crystal; symmetry; theory; result
Ba3Y2O6; I4/mmm; r2SCAN shifted to the HSE06 gap; "refractive index n (λ → ∞) 1.92; ε_inf 3.68; refractive index n (λ = 589 nm) 1.96; static electronic birefringence 0.077; birefringence at 589 nm 0.087; Abbe number 34"
Ag2TlSbCl6; R-3, #148; r2SCAN shifted to the HSE06 gap+SOC; "refractive index n (λ → ∞) 2.13; ε_inf 4.55; refractive index n (λ = 589 nm) 2.26; static electronic birefringence 0.035; birefringence at 589 nm 0.035; Abbe number 10"
C15H13ClN2O3; P-1, #2; r2SCAN+rVV10 shifted to the HSE06 gap; "refractive index n (λ → ∞) 1.90; ε_inf 3.61; refractive index n (λ = 589 nm) 2.02; static electronic birefringence 0.640; birefringence at 589 nm 0.824; Abbe number 7.9"
ZrCs4O4; P21/c, #14; r2SCAN+rVV10 shifted to the HSE06 gap; "refractive index n (λ → ∞) 1.79; ε_inf 3.21; refractive index n (λ = 589 nm) 1.82; static electronic birefringence 0.012; birefringence at 589 nm 0.013; Abbe number 36"
Na5HF4; R-3m, #166; r2SCAN shifted to the HSE06 gap; "refractive index n (λ → ∞) 1.40; ε_inf 1.96; refractive index n (λ = 589 nm) 1.41; static electronic birefringence 0.013; birefringence at 589 nm 0.016; Abbe number 45"
Cs2PbBr3Cl; Immm; r2SCAN+rVV10 shifted to the HSE06 gap; "refractive index n (λ → ∞) 1.86; ε_inf 3.48; refractive index n (λ = 589 nm) 1.96; static electronic birefringence 0.089; birefringence at 589 nm 0.142; Abbe number 10"
KNi3AlSi3O10(OH)2; P1; r2SCAN+U shifted to the HSE06 gap; "refractive index n (λ → ∞) 1.65; ε_inf 2.73; refractive index n (λ = 589 nm) 1.67; static electronic birefringence 0.002; birefringence at 589 nm 0.002; Abbe number 57"
In2AgSbO6; R3, #146; r2SCAN shifted to the HSE06 gap; "refractive index n (λ → ∞) 2.04; ε_inf 4.15; refractive index n (λ = 589 nm) 2.10; static electronic birefringence 0.035; birefringence at 589 nm 0.005; direct-transition absorption onset at α = 1 × 10⁴ cm⁻¹ 1.71 eV"